DFT results

At the r2SCAN+rVV10 level, Zr3Sn2Se8 [C2/m] shows a formation energy of -1.2 eV/atom.